Calculated properties

compound	space group	theory	result
Au5NiBi	P4/mmm	DFT (r2SCAN)	unit cell volume (Z = 1) 135.5 Å³
Zr2InC MAX phase	P63/mmc, no. 194	DFT-PBEsol	unit cell volume (Z = 2) 143.5 Å³; volume per atom 17.93 Å³
La6SnS5	C2/m, no. 12	r2SCAN+rVV10	unit cell volume 647.0 Å³; number of atoms in the cell 24
Sr2Mn2As2O	P21/m, no. 11	DFT (r2SCAN)	unit cell volume (Z = 2) 322.3 Å³; volume per atom 23.02 Å³
BiThN	P4/nmm	DFT (r2SCAN)	unit cell volume (6 atoms) 145.3 Å³
PSCl	P3m1, no. 156	HSE06+D3(BJ)	unit cell volume 58.34 Å³; number of formula units Z 1
GeSiC	P3m1, no. 156	DFT-PBEsol	unit cell volume (6 atoms) 83.03 Å³
Cd2Zn4S3Se3	P3m1	DFT-PBEsol	unit cell volume 269.9 Å³; number of formula units Z 1; volume per atom 22.49 Å³
potassium tantalate	R-3, no. 148	MACE-MPA-0+D3(BJ) (machine-learned potential)	unit cell volume (hexagonal axes) 461.8 Å³; number of formula units Z 6; volume per atom 15.39 Å³
thallium(I) orthovanadate	Imm2, no. 44	DFT (r2SCAN)	unit cell volume 314.6 Å³; number of atoms in the cell 16
YZnSn2	P4/nmm, no. 129	DFT (r2SCAN)	unit cell volume 186.0 Å³; number of atoms in the cell 8
Hg2Sn3S8	C2/m, no. 12	HSE06+D3	unit cell volume 577.7 Å³; number of formula units Z 2
IrAl7	Fm-3m, no. 225	DFT-PBEsol	unit cell volume (32 atoms) 481.2 Å³; volume per atom 15.04 Å³
CeNb3O9	Cmmm, no. 65	DFT (r2SCAN)	unit cell volume (104 atoms) 1446 Å³
LiLaSbH	P4/nmm, no. 129	DFT (r2SCAN)	unit cell volume (8 atoms) 161.3 Å³
Hf4C2As	Cmcm, no. 63	DFT (r2SCAN)	unit cell volume 434.8 Å³; number of atoms in the cell 28
VMo7	P4/mmm, no. 123	DFT (r2SCAN)	unit cell volume 122.7 Å³; number of atoms in the cell 8
GeMoSe3Te	Pm, no. 6	r2SCAN+rVV10	unit cell volume 142.1 Å³; number of formula units Z 1; volume per atom 23.69 Å³
NiAgIn4	P4/mmm, no. 123	rMS-RPBEl	unit cell volume 130.3 Å³; number of formula units Z 1
cubic magnesium hexafluorozirconate	-	DFT (r2SCAN)	unit cell volume (32 atoms) 505.9 Å³; volume per atom 15.81 Å³
V2GaSi	P63/mmc, no. 194	DFT (LDA)	unit cell volume (8 atoms) 114.6 Å³; volume per atom 14.33 Å³
ordered In0.6Al0.4P0.8Sb0.2	Cm, no. 8	DFT (r2SCAN)	unit cell volume 504.1 Å³; number of atoms in the cell 20; volume per atom 25.20 Å³
Nb6MoW3	Amm2	DFT-PBEsol	unit cell volume 332.7 Å³; number of formula units Z 2
potassium phosphide	P63/mmc, no. 194	DFT-PBE	unit cell volume 288.8 Å³; number of atoms in the cell 8
CuSnAsTe	R3m	r2SCAN+SOC	unit cell volume (hexagonal axes) 326.2 Å³; number of formula units Z 3; volume per atom 27.18 Å³
gallium phosphide	-	GFN1-xTB (tight binding)	unit cell volume 180.2 Å³; number of formula units Z 4
Ca3Pd4As4	Pmmm, no. 47	DFT (r2SCAN)	unit cell volume (Z = 1) 220.6 Å³
ZnIn2SnO6	Pna21, no. 33	r2SCAN+rVV10	unit cell volume 499.2 Å³; number of formula units Z 4
AgHg6InSi4O4F24	C2, no. 5	DFT (r2SCAN)	unit cell volume (80 atoms) 976.0 Å³; volume per atom 12.20 Å³
AlB2-type hafnium diboride	P6/mmm, no. 191	DFT-PBE	unit cell volume (3 atoms) 29.88 Å³; volume per atom 9.959 Å³
HfPdBi	P-62m, no. 189	N12	unit cell volume (9 atoms) 183.6 Å³
Nb5Al	Cmmm, no. 65	DFT (r2SCAN)	unit cell volume 211.8 Å³; number of formula units Z 2